Computed values

Formula; Space group; Functional; Sommerfeld coefficient [mJ/(mol K²)]
Zr2RhH2; I4/mmm; PBEsol with the coupling to phonons; 13.25
OsAl; Pm-3m; PBEsol with the coupling to phonons; 4.33
Li2AgB2; R-3m; PBEsol with the coupling to phonons; 3.15
LaPtSi (lanthanum platinum silicide); P63/mmc; PBEsol with the coupling to phonons; 14.08
LaScS2; R-3m; PBEsol with the coupling to phonons; 5.43
Pb4As3; R-3m; PBEsol with the coupling to phonons; 8.75
SrCuSi3 (strontium copper silicide); I4mm; PBEsol with the coupling to phonons; 3.14
Y3ScS2; P4mm; PBEsol with the coupling to phonons; 11.36